DFT results

Calculations on In₄HgSb₄S (R3m) with mBEEF (remark: doubtful: the cell isn't fully relaxed) yield a cell volume V (hexagonal axes) of 1008 Å³ and a number of formula units Z of 3.
With r2SCAN, we obtain for YMg4Nb3 (P4/mmm) a cell volume V (Z = 2) of 349.9 Å³.
With r2SCAN, we obtain for InPtPd₁₄ (Amm2) a cell volume V of 487.7 Å³ and a number of formula units Z of 2.
With r²SCAN+rVV10, we obtain for Ba2CuZn (P63/mmc) a cell volume V of 295.0 Å³ and a number of formula units Z of 2.
With PET-MAD-S 1.6 (machine-learned potential), we obtain for Ag4Zn4InGa3 (P3m1) a cell volume V of 202.4 Å³ and a number of formula units Z of 1.
Calculations on Ag₂Na₃F₅ (Immm) with SevenNet-0 (machine-learned potential) yield a cell volume V of 287.2 Å³ and a number of atoms in the cell of 20.
Calculations on RhCuMo₂ (I4/mmm) with r2SCAN yield a cell volume V (Z = 2) of 112.5 Å³.
Calculations on Ag₂NaK₃Te₃ (Amm2) with r2SCAN yield a cell volume V of 540.9 Å³ and a number of atoms in the cell of 18.
Calculations on Ag₃NaFr₄S₄ (C2/m) with PET-MAD-S 1.6 (machine-learned potential) yield a cell volume V (24 atoms) of 870.9 Å³.
With r²SCAN+rVV10, we obtain for CsLiThSe3 (Cmcm) a cell volume V of 746.6 Å³, a number of atoms in the cell of 24 and a volume per atom of 31.11 Å³.
With SOGGA, we obtain for Ni₃IrTi₄ (R3̄m) a cell volume V (hexagonal axes, 24 atoms) of 321.2 Å³.
Calculations on GeP (R3̄m) with r²SCAN+rVV10 yield a cell volume V (hexagonal axes) of 262.2 Å³, a number of formula units Z of 6 and a volume per atom of 21.85 Å³.